| Crystal | Symmetry | System | Functional | Result |
|---|---|---|---|---|
| AgAl | P6_3/mmc, No. 194 | - | PBEsol | C13 69.79 GPa; C33 201.1 GPa; C44 33.52 GPa; polycrystalline Poisson's ratio ν (Hill average) 0.367; polycrystalline longitudinal sound velocity 4.596 km s⁻¹; transverse acoustic velocity v_T in polycrystalline form 2.104 km s⁻¹ |
| NbMo2 | I4/mmm, No. 139 | - | LDA | C13 166.0 GPa; C33 441.3 GPa; C44 87.45 GPa; polycrystalline Poisson's ratio ν (Hill average) 0.321; polycrystalline longitudinal sound velocity 6.361 km s⁻¹; transverse acoustic velocity v_T in polycrystalline form 3.267 km s⁻¹ |
| Pt2CuIn | P4/mmm | - | PBEsol | C13 165.8 GPa; C33 262.6 GPa; C44 83.92 GPa; polycrystalline Poisson's ratio ν (Hill average) 0.339; polycrystalline longitudinal sound velocity 4.346 km s⁻¹; transverse acoustic velocity v_T in polycrystalline form 2.145 km s⁻¹ |
| AlB2N2P | I-4m2, No. 119 | - | PBE | C13 126.7 GPa; C33 389.0 GPa; C44 191.8 GPa; polycrystalline Poisson's ratio ν (Hill average) 0.188; hardness (Vickers, empirical estimate) 24.71 GPa; polycrystalline longitudinal sound velocity 11.63 km s⁻¹ |
| TiSiC2 | R3m, No. 160 | - | PBEsol | C13 102.0 GPa; C33 372.6 GPa; C44 23.51 GPa; polycrystalline Poisson's ratio ν (Hill average) 0.348 |
| PdPtGe | I-4m2, No. 119 | - | PBEsol | C13 160.8 GPa; C33 198.7 GPa; C44 54.65 GPa; directionally averaged bare plasma frequency 6.776 eV; basal-plane Drude plasma energy ħω_p 5.552 eV; c-axis unscreened plasma energy 8.723 eV |
| AuCuGe2 | P-3m1, No. 164 | - | PBEsol | C13 74.75 GPa; C33 213.2 GPa; C44 36.78 GPa; directionally averaged bare plasma frequency 7.697 eV; basal-plane Drude plasma energy ħω_p 8.204 eV; c-axis unscreened plasma energy 6.565 eV |
| MoRuRhAl | P4mm | - | PBEsol | C13 211.7 GPa; C33 324.1 GPa; C44 164.8 GPa; directionally averaged bare plasma frequency 5.934 eV; basal-plane Drude plasma energy ħω_p 6.165 eV; c-axis unscreened plasma energy 5.442 eV |
| NiAs-type NiTe | - | - | PBEsol | C13 82.70 GPa; C33 177.0 GPa; C44 32.84 GPa; polycrystalline Poisson's ratio ν (Hill average) 0.352; polycrystalline longitudinal sound velocity 4.427 km s⁻¹; transverse acoustic velocity v_T in polycrystalline form 2.115 km s⁻¹ |
| MgZn5O6 | P-3m1, No. 164 | - | PBE | C13 102.0 GPa; C33 279.6 GPa; C44 55.81 GPa; polycrystalline Poisson's ratio ν (Hill average) 0.321 |
| ScInN2 | P-4m2, No. 115 | - | LDA | C13 130.4 GPa; C33 175.4 GPa; C44 61.47 GPa; polycrystalline Poisson's ratio ν (Hill average) 0.363; polycrystalline longitudinal sound velocity 6.266 km s⁻¹; transverse acoustic velocity v_T in polycrystalline form 2.907 km s⁻¹ |
| TaNbC2 | P4/mmm | - | PBEsol | C13 150.7 GPa; C33 703.8 GPa; C44 170.7 GPa; directionally averaged bare plasma frequency 7.780 eV; basal-plane Drude plasma energy ħω_p 7.748 eV; c-axis unscreened plasma energy 7.845 eV |
| HfRuN | P3m1, No. 156 | - | PBEsol | C13 154.4 GPa; C33 375.3 GPa; C44 58.40 GPa; directionally averaged bare plasma frequency 4.566 eV; basal-plane Drude plasma energy ħω_p 3.914 eV; c-axis unscreened plasma energy 5.650 eV |
| AlH3 | R-3c, No. 167 | at 20 GPa | PBEsol | C13 74.17 GPa; C33 217.8 GPa; C44 91.47 GPa; polycrystalline Poisson's ratio ν (Hill average) 0.224; polycrystalline longitudinal sound velocity 10.46 km s⁻¹; transverse acoustic velocity v_T in polycrystalline form 6.239 km s⁻¹ |
| NiCuSn | I4mm, No. 107 | - | PBEsol | C13 115.7 GPa; C33 238.0 GPa; C44 49.08 GPa; directionally averaged bare plasma frequency 6.415 eV; basal-plane Drude plasma energy ħω_p 6.428 eV; c-axis unscreened plasma energy 6.391 eV |
| Zn2STe | P-4m2 | +2.4% biaxial strain in the (001) plane | PBEsol | C13 46.29 GPa; C33 71.90 GPa; C44 36.43 GPa; E_strain 5.645 meV atom⁻¹; average of the two in-plane principal stresses (tension taken as positive) 1.767 GPa; polycrystalline Poisson's ratio ν (Hill average) 0.294 |